DFT-r2SCAN gives orthorhombic intermetallic Pt$_{3}$Cu$_{3}$Zn$_{2}$ (space group #47) a bulk modulus K of 191 GPa. DFT-r2SCAN predicts that Ca2PdAu6 (space group P-3m1) has a bulk modulus K of 103 GPa. MACE-MPA-0 (machine-learned potential) gives Sc4Nb3VSi4 (space group I-42m) (remark: doubtful: the cell is unstable against strain in DFT) a bulk modulus K of 121 GPa. DFT-HSE06 predicts that V2Al (space group I4/mmm) has a bulk modulus K of 166 GPa. r2SCAN+rVV10 predicts that tetragonal ordered CdGe$_{0.5}$Si$_{0.5}$As$_{2}$ (space group #82) has a bulk modulus K of 67 GPa. DFT-r2SCAN gives hexagonal lanthanum copper antimonide (LaCuSb) (space group #194) a bulk modulus K of 71 GPa. DFT-HSE06 gives orthorhombic barium silver copper selenide (BaAgCuSe$_{2}$) (space group #67) (remark: doubtful: the cell is unstable against strain in DFT) a bulk modulus K of 46 GPa. DFT-r2SCAN predicts that double perovskite Sr$_{2}$InSbO$_{6}$ has a bulk modulus K of 153 GPa.